Simulation summary

Li$_6$Po$_2$Se in I4/mmm
functional: DFT-r2SCAN
calculated bandgap: 2.6 eV

Cu$_2$TiF$_8$ in C2/m
functional: r2SCAN+U
modulus of the titanium nuclear quadrupole coupling e²Qq/h: 18.1 MHz
maximum titanium nuclear quadrupole resonance (NQR) frequency: 3.84 MHz

Sr7NbSi2N9 in P21/m
functional: r2SCAN shifted to the HSE06 gap
calculated absorption edge offset above E$_g$: 0.03 eV
E$_{onset}$ (direct absorption, α = 10/μm): 3.54 eV
direct contribution to the absorption coefficient at 589 nm: 0.00 per μm
photovoltaic efficiency limit of a 0.5 μm film from direct optical transitions: 7.9 %

Sr$_7$Mn$_4$O$_{15}$ in P2$_1$/c, 300 K
functional: r2SCAN+U
50% thermal conductivity accumulation frequency at 100 nm grain size: 58 cm⁻¹
90% thermal conductivity accumulation frequency at 100 nm grain size: 394 cm⁻¹

LiBaB3S6 in Cc
functional: DFT-r2SCAN
Fröhlich polaron constant α of conduction electrons: 3.20
binding energy of the electron polaron: 95 meV
polaron mass for electrons: 3.2 m_0
Fröhlich polaron coupling constant for holes: 3.81
hole-polaron binding energy E$_b$: 113 meV
hole effective mass including the polaron correction: 5.6 m_0

YGaF$_6$ in Fm-3m
functional: HSE06+BSE
binding energy of the lowest zero-momentum exciton: 2.210 eV
E$_X$ (lowest bright state): 7.324 eV
n at 589 nm including e–h interaction: 1.435

Zr$_2$SnC MAX phase
functional: PBEsol with spin–orbit coupling
Tc with μ* = 0.10: 1.7 K
Tc with μ* = 0.16: 0.39 K

MgCdSn$_2$As$_4$ in I-4, Va$_\text{As}$
functional: r2SCAN+rVV10 with HSE06 band edges
remark: further charges may be stable
no. of unpaired electrons for defect charge +1: 0.00
no. of unpaired electrons for defect charge 0: 1
no. of unpaired electrons for defect charge -1: 0.00

ZrCuSn in P6$_3$mc, (0001) plane strained biaxially by +1.5%, remaining dimensions unchanged
functional: DFT (LDA)
D(E) averaged from about 0.2 eV below to about 0.2 eV above E$_F$: 0.387 states/eV per atom

La$_6$PtO$_{12}$ in R-3
functional: r2SCAN with spin–orbit coupling
orbital moment μ$_L$ of Pt for spins parallel to [0.80 1 0.11]: 0.221 μ_B
orbital moment μ$_L$ of Pt for spins parallel to [0.53 −0.43 1]: 0.164 μ_B

La$_6$SnGe$_2$ in Immm, 119Sn Mössbauer spectrum
functional: DFT-r2SCAN
average Mössbauer isomer shift (IS) referenced to CaSnO$_3$ or SnO$_2$: 1.87 mm/s

LiLa$_2$AuO$_2$Se$_2$ in P-4m2
functional: TM
direction-averaged hole mass m$_h$ (harmonic mean): 0.513 m_0

Mn$_6$Fe$_7$ in C2/m
functional: DFT-r2SCAN
net magnetic moment μ: 0.0 μB per atom

W$_3$TaN$_4$ in Pm
functional: PET-MAD-S 1.6 (machine-learned potential)
compression modulus: 283 GPa

Co-åkermanite (Ca$_2$CoSi$_2$O$_7$), (1 1 0) facet, outermost layer a half-occupied layer of Co, subsurface 2 O
functional: r2SCAN+U
occupied surface-state energy referenced to the valence band top: 0.17 eV
unoccupied surface-state position below the conduction band edge: 0.61 eV
mean tensile surface stress (τ$_{11}$ + τ$_{22}$)/2: 1.0 N/m

La$_2$Rh$_4$GaSi$_3$ in P-4m2
functional: DFT-r2SCAN
E$_f$: -1.0 eV atom⁻¹

KAc$_2$Cl$_7$ in R-3m
functional: r2SCAN+rVV10
volume: 31 Å³/atom

ZrMn$_{11}$B in P1
functional: DFT-r2SCAN
bulk resistivity times mean free path along the axis where the product is largest: 141 ×10⁻¹⁶ Ω m²

Mn$_3$O$_2$F$_4$ in Pmn2$_1$
functional: r2SCAN+U
nearest-neighbour bond length d(Mn–O): 1.88 Å
nearest-neighbour bond length d(Mn–F): 1.97 Å

a-In$_{0.4}$O$_{0.6}$, Pd$_\text{In}$, average over sites
functional: DFT-HSE06
remark: this method missed its lab check; a learned potential made the glass
E$_t$ − E$_V$, vertical transition 0 → +1: 0.10 eV
energy separation from the vertical 0 → +1 level up to the conduction band edge: 2.02 eV
E$_t$ − E$_V$, vertical transition -1 → 0: 0.60 eV
energy separation from the vertical -1 → 0 level up to the conduction band edge: 1.52 eV
E$_t$ − E$_V$, vertical transition -2 → -1: 1.80 eV
energy separation from the vertical -2 → -1 level up to the conduction band edge: 0.31 eV

(0 1 0) Sr$_4$FeSbO$_8$ surface in Cmmm, outermost layer 2 O, subsurface 2 Sr
functional: r2SCAN+U
on-site magnetic moment μ of the outermost Fe atoms: 3.95 μ_B

Y$_2$Sc$_3$Sn$_2$ in C2/m, 119Sn Mössbauer spectrum
functional: DFT-r2SCAN
Sn isomer shift δ (vs. CaSnO$_3$ or SnO$_2$): 1.75 mm/s
QS(Sn): -0.63 mm/s
electric field gradient V$_{zz}$ at Sn: 6.67 ×10²¹ V/m²
asymmetry parameter of the electric field gradient at Sn: 0.94

trigonal Ac$_2$O$_3$(0001) on top of rhombohedral NaErS$_2$(0001)
functional: r2SCAN+rVV10
separation work: 0.53 J m⁻²
shortest interatomic distance across the interface: 2.17 Å
interface dipole barrier: 1.13 eV

Ag2H2F5 in C2/m
functional: DFT-r2SCAN
E_above_hull: 46 meV per atom
E$_{coh}$: 3.05 eV atom⁻¹
volumetric mass density: 4.34 g/cm³

Cu$_3$VTe$_3$S in R3m
functional: r2SCAN shifted to the HSE06 gap
calculated absorption edge offset above E$_g$: 0.64 eV
E$_{onset}$ (direct absorption, α = 10/μm): 1.88 eV
direct contribution to the absorption coefficient at 589 nm: 36 per μm
photovoltaic efficiency limit of a 0.5 μm film from direct optical transitions: 16.2 %

BaZr(BO3)2 in R-3c, electrons
functional: r2SCAN with spin–orbit coupling
maximum S²σ/τ at 300 K: 5.4 ×10¹⁰ W/(m K² s)
maximum S²σ/τ at 600 K: 13 ×10¹⁰ W/(m K² s)
maximum S²σ/τ at 900 K: 18 ×10¹⁰ W/(m K² s)

MgZn$_2$Se$_3$ in Cc
functional: ensemble Monte Carlo (on r2SCAN's valleys corrected by HSE06)
average electron transit velocity for the first 50 nm traveled in a 100 kV/cm field: 2.79 10⁷ cm/s
v$_{drift}$ (electrons, F = 100 kV/cm): 1.11 10⁷ cm/s

Sr$_2$Bi$_2$Te$_5$ in P-3m1
functional: DFT-HSE06
calculated smallest valence-to-conduction band separation at the same k-point: 1.08 eV
calculated band gap with SOC: 0.10 eV
calculated smallest same-k valence-to-conduction gap with SOC: 0.10 eV

(0 0 1) Pd$_2$Ag surface in I4/mmm, outermost layer Ag, subsurface Pd and, on the other side, outermost layer Pd, subsurface Pd
functional: DFT-r2SCAN
avg. surface energy γ$_s$: 1.44 J m⁻²
average tensile surface stress (τ$_{11}$ + τ$_{22}$)/2: 1.4 N/m

La$_2$YRhO$_6$ in P2$_1$/c, H$_\text{i}$
functional: r2SCAN with HSE06 band edges
remark: further charges may be stable
transition level ε(-1/+1) measured from the VBM: 2.27 eV
transition level ε(-1/+1) measured down from the CBM: 1.36 eV

C4S6 in P21/c
functional: r2SCAN+rVV10
per-atom electron population of the occupied C(2p) states: 3.1
per-atom electron population of the occupied S(3p) states: 3.9
centroid of the occupied S 3p PDOS (E$_{VBM}$ = 0): -3.82 eV

Al$_4$PAs$_3$ in P-4m2, (001)-plane biaxial strain: +1%
functional: DFT-r2SCAN
lowest zone-centre optic mode frequency (negative when imaginary): 91.44 cm⁻¹
average κ$_L$ at 300 K: 58.29 W/(m·K)
phonon thermal conductivity κ$_{ph}$ in the plane normal to c at 300 K: 64.08 W/(m·K)
c-axis component of the lattice thermal conductivity tensor at 300 K: 46.71 W/(m·K)
κ$_l$,avg (300 K, no isotope scattering): 58.29 W/(m·K)